Calculated properties

PBE gives Sr2Co6As5 [I4/mmm] a unit cell volume of 443.3 Å³ and a number of formula units Z of 2. r2SCAN+rVV10 gives CsScIn2I6 [R3] a volume of the unit cell (hexagonal axes) of 1360 Å³, a number of formula units Z of 3 and a volume per atom of 45.35 Å³. revTPSS gives KV4O10 [Cmcm] a unit-cell volume of 811.2 Å³ and a number of atoms in the cell of 60. r2SCAN+U gives CuMoF5 [P-1] a unit-cell volume (7 atoms) of 97.16 Å³. r2SCANh predicts that Ca3Al2Ge3O12 garnet has a cell volume V of 1766 Å³ and a number of formula units Z of 8. AM05 predicts that Mg2Hf2GeO8 [C2] has a unit cell volume of 309.2 Å³ and a number of atoms in the cell of 26. HSE06+D3 gives α-Mg3Bi2 [P-3m1] a unit cell volume (5 atoms) of 129.9 Å³. r2SCAN gives Ta3Si2 [P4/mbm] a volume of the conventional unit cell of 156.2 Å³ and a number of formula units Z of 2. r2SCAN+rVV10 predicts that C14H10Cl2Fe2O4Si [C2/c] has a unit cell volume (132 atoms) of 1588 Å³. PET-MAD-S 1.6 (machine-learned potential) gives HfBi2 [P4/nmm] a unit cell volume (Z = 2) of 162.4 Å³. GFN1-xTB (tight binding) gives Mo2S3Se [Pmm2] (remark: doubtful: it relaxed to a cell whose proportions differ from the given one's by over 8%) a unit cell volume of 221.6 Å³ and a number of formula units Z of 2. LDA gives Cs2LiGaH5F [Cm] a volume of the conventional unit cell of 297.6 Å³ and a number of atoms in the cell of 20. PBE predicts that CoPtAl2 [P4/mmm] has a cell volume V (4 atoms) of 52.90 Å³ and a volume per atom of 13.23 Å³. r2SCAN+rVV10 gives SrCaNb2O6 [I-42m] a volume of the unit cell (20 atoms) of 252.7 Å³. r2SCAN predicts that GdNi3 [R-3m] has a unit cell volume (hexagonal axes, Z = 9) of 513.4 Å³. r2SCAN gives Sr2ScNbO6 [Fm-3m] a volume of the conventional unit cell (40 atoms) of 530.2 Å³. LDA gives Sn3GeO4 [C2/m] a conventional cell volume of 513.1 Å³ and a number of atoms in the cell of 32. PBEsol gives Hf3ZrNi4Au2 [Amm2] a unit-cell volume of 311.7 Å³, a number of formula units Z of 2 and a volume per atom of 15.58 Å³. r2SCAN+rVV10 gives NbAsO3 [P-1] a volume of the conventional unit cell of 923.4 Å³ and a number of formula units Z of 12. r2SCAN gives Y3NiHfN5 [C2/m] a volume of the unit cell (Z = 4) of 508.4 Å³ and a volume per atom of 12.71 Å³. SevenNet-0 (machine-learned potential) predicts that Ga2NAs [P3m1] has a unit-cell volume of 142.6 Å³ and a number of formula units Z of 2. r2SCAN gives Ti8Ir3Ag [P4/mmm] a volume of the conventional unit cell (Z = 1) of 189.2 Å³ and a volume per atom of 15.77 Å³. r2SCAN+rVV10 predicts that Ti5NbTe2 [P-4m2] has a unit-cell volume of 139.2 Å³ and a number of atoms in the cell of 8. PBEsol predicts that RuCuAl [F-43m] has a cell volume of 176.1 Å³ and a number of formula units Z of 4.